Calculations on Ta3V in Immm, #71 with DFT (r2SCAN) yield a magnetic moment of 0.00 μB per formula unit.
With DFT-PBE, we obtain for Cs4Ag3F8 in I4/mmm, #139 a net moment of 0.00 μB/formula unit.
With DFT (LDA), we obtain for ScMn2Al5 in I4/mmm, #139 a total magnetic moment of 0.00 μB/formula unit.
Calculations on Ba2CuO3 in Immm, #71 with r2SCAN+U yield a total spin moment per formula unit of 0.00 μB.
With DFT (r2SCAN), we obtain for NiSnSb2 in Immm, #71 a total magnetic moment of 0.00 μB/formula unit.
With DFT (r2SCAN), we obtain for Ta4MoC5 in I4/m, #87 a magnetic moment of 0.00 μB per formula unit.
Calculations on Rb2MgNiF6 in P4/mmm, #123 with r2SCAN+U yield a total magnetic moment of 0.00 μB per formula unit.
With DFT (r2SCAN), we obtain for olivine-type Ca2GeO4 a total magnetic moment of 0.00 μB/formula unit.
With r2SCANh, we obtain for Ba8Sr8ThTi15O48 in Imm2 a net moment of 0.00 μB/formula unit.
With DFT (r2SCAN), we obtain for Sr2PdO3 in Immm, #71 a magnetic moment per formula unit of 0.00 μB.
With DFT (r2SCAN), we obtain for SrAg in Pnma, #62 a total magnetic moment of 0.00 μB per formula unit.
With DFT (r2SCAN), we obtain for Y3ThCu8 in Pmm2, #25 a M_tot of 0.00 μB per formula unit.
Calculations on RuAsBr in P-6m2, #187 with DFT-PBE yield a magnetic moment per formula unit of 0.00 μB.
With r2SCAN+rVV10, we obtain for Sc2SnTe4 in Pnma, #62 a total magnetic moment of 0.00 μB per formula unit.
With r2SCAN+rVV10, we obtain for Ba3HfSnSe4S3 in P6_3, #173 a total spin moment of 0.00 μB per formula unit.
With DFT (r2SCAN), we obtain for KTbS2 in R-3m, #166 (remark: 4f moments left out) a magnetic moment per formula unit of 0.00 μB.
With r2SCAN+U, we obtain for Li4Ni5O10 in P-1 a net magnetic moment of 0.00 μB per formula unit.
Calculations on Ho5Pt2Bi in I4/mcm, #140 with r2SCAN+rVV10 (remark: 4f moments left out) yield a net moment per formula unit of 0.00 μB.
Calculations on SrCdCr4O8 in Immm, #71 with DFT (r2SCAN) (remark: another spin order may be lower) yield a total magnetic moment per formula unit of 12.00 μB.
With DFT (r2SCAN), we obtain for ZrTi2 in P6/mmm, #191 a magnetic moment per formula unit of 0.00 μB.
Calculations on Tl2AgFeBr6 in I4/m, #87 with r2SCAN+rVV10 yield a total magnetic moment of 0.00 μB per formula unit.
With DFT (r2SCAN), we obtain for Hf2AuC in P6_3/mmc, #194 a magnetic moment of 0.00 μB per formula unit.
With DFT (r2SCAN), we obtain for PbBiO2I in I4mm, #107 a magnetic moment of 0.00 μB/formula unit.
Calculations on Mn5Ga2N in Cmmm with DFT (r2SCAN) yield a magnetic moment of 3.57 μB/formula unit.
With PBEsol+U, we obtain for GdSn3 in Pm-3m, #221 (remark: not the ground state) a M_tot of 7.12 μB per formula unit.
With r2SCAN+rVV10, we obtain for NaNdO2 in I4_1/amd, #141 (remark: 4f moments left out) a total spin moment per formula unit of 0.00 μB.
Calculations on ThGeO4 in P-43m with DFT (r2SCAN) yield a magnetic moment of 0.00 μB per formula unit.
Calculations on AgTaSiO5 in Cc, #9 with DFT (r2SCAN) yield a magnetic moment per formula unit of 0.00 μB.
Calculations on BiSbS3 in P2_13, #198 with r2SCAN+rVV10 yield a total magnetic moment per formula unit of 0.00 μB.
Calculations on MoCr2C2 in Cmcm, #63 with DFT (r2SCAN) yield a M_tot of 0.00 μB per formula unit.
With DFT (r2SCAN), we obtain for TlPO4 in Pnma, #62 a net moment of 0.00 μB/formula unit.
With hybrid DFT (HSE06), we obtain for V2MoSe4Te2 in P-6m2, #187 (remark: another spin order may be lower) a magnetic moment per formula unit of 2.06 μB.